Computed values

Q: What does r2SCAN0 give for cubic cesium hexafluorozirconate (Fm3̄m, #225)?
A: The cell volume V is 786.2 Å³ and the number of atoms in the cell is 36.

Task: estimate the r2SCAN+rVV10 result for monoclinic Ag₂CdSe₃SiTe (Cm, #8).
Answer: cell volume V 424.6 Å³, number of atoms in the cell 16 and volume per atom 26.54 Å³

Task: estimate the SCAN+rVV10 result for In4PAs3 (Amm2).
Answer: cell volume V 436.7 Å³ and number of atoms in the cell 16

Q: What does r2SCAN+rVV10 give for trigonal Li₂SnTe₂ (P3̄m1, #164)?
A: The cell volume V (5 atoms) is 134.0 Å³.

Q: What does BEEF-vdW give for Zr7Co3 (P63mc)?
A: The cell volume V (20 atoms) is 389.2 Å³.

Task: estimate the r2SCAN+D3(BJ) result for TiTa2WS8 (P2/m).
Answer: cell volume V (12 atoms) 226.8 Å³

Task: estimate the r2SCAN+SOC result for tetragonal Au₄TiZn₃ (P4/mmm, #123).
Answer: cell volume V 127.2 Å³ and number of formula units Z 1

Task: estimate the DFT-r2SCAN result for LaRh2Cu4 (I4/mmm).
Answer: cell volume V 212.1 Å³, number of atoms in the cell 14 and volume per atom 15.15 Å³

Q: What does DFT-r2SCAN give for tetragonal CuPtZr (I4mm, #107)?
A: The cell volume V is 98.88 Å³ and the number of formula units Z is 2.

Q: What does DFT-PBEsol give for triclinic AsIn₈N₄P₂Sb (P1, #1)?
A: The cell volume V (Z = 1) is 340.6 Å³.

Task: estimate the r2SCAN+rVV10 result for PdHfS4 (P-3m1).
Answer: cell volume V 123.3 Å³ and number of atoms in the cell 6

Task: estimate the vdW-DF-cx result for hcp cobalt.
Answer: cell volume V (2 atoms) 20.90 Å³

Task: estimate the vdW-DF3-opt1 result for BaCuGaSi2 (I-4m2).
Answer: cell volume V (10 atoms) 195.2 Å³ and volume per atom 19.52 Å³

Q: What does GFN1-xTB (tight binding) give for tetragonal CuRh₈ (I4/mmm, #139)?
A: The cell volume V is 255.9 Å³, the number of formula units Z is 2 and the volume per atom is 14.22 Å³.

Task: estimate the r2SCAN+rVV10 result for orthorhombic SbSn₃Y₂ (Amm2, #38).
Answer: cell volume V 312.0 Å³ and number of atoms in the cell 12

Q: What does r2SCAN+rVV10 give for CaAgSn2Te4 (P4/mmm)?
A: The cell volume V (Z = 1) is 238.5 Å³.